DFT results

We ran r2SCAN+rVV10 shifted to the HSE06 gap on B2 CsCl and found that its direct absorption edge (α = 10 μm⁻¹) is 7.38 eV, its direct-transition absorption coefficient α(589 nm) is 0.00 per μm and its ideal PCE at 0.5 μm absorber thickness (direct transitions only) is 0.0 %.
We ran r2SCAN+rVV10 on Rb2PtS2 in Immm, orthorhombic and found that its phonon cut-off frequency ν_max is 356 cm-1, its average phonon frequency ⟨ω⟩ is 157 cm-1, its Debye temperature ΘD based on the mean phonon frequency ⟨ω⟩ is 300 K, its largest phonon DOS gap is 71 cm-1, its zero-point vibrational energy (ZPVE) is 29.1 meV/atom and its specific heat capacity at constant volume cV (T = 298 K) is 0.272 J/(g K).
When Sn6Cd2TeSe7 in I4/mmm, tetragonal is calculated with DFT-PBEsol, the V/N is 25.9 Å³/atom.
When MnSb2F8 in C2/m is calculated with r2SCAN+U+rVV10, the effective hole mass along a direction tilted 23° from the normal to the a–b plane is 6.7 m_e, the hole effective mass along b is 7.9 m_e and the hole mass mh at 2 degrees from [10−1] is 34 m_e.
When neutral antisite nickel on the ruthenium sublattice in RuPt2NiAl4 in I4/mmm, tetragonal (32-atom cell, from the pure elements) is calculated with r2SCAN+rVV10, the formation energy is 0.75 eV.
When the InGaAs (68.75% In)/In0.1875Al0.8125As0.875Sb0.125 heterojunction, pseudomorphic on InP(001) is calculated with HSE06+SOC, the CBO (In0.1875Al0.8125As0.875Sb0.125 relative to In0.6875Ga0.3125As) is 0.939 eV, the VBO (In0.6875Ga0.3125As relative to In0.1875Al0.8125As0.875Sb0.125) is 0.260 eV, the calculated energy gap of In0.6875Ga0.3125As is 0.477 eV and the calculated energy gap of In0.1875Al0.8125As0.875Sb0.125 is 1.68 eV.
When Be2AlGe2N5 in P21, monoclinic is calculated with DFT-r2SCAN, the density ρ is 4.54 g/cc and the E_coh is 5.16 eV per atom.
We ran DFT-HSE06 on Ba3ScAl2O8 in C2/m and found that its maximum absolute site-projected moment within O spheres is 0.42 μB.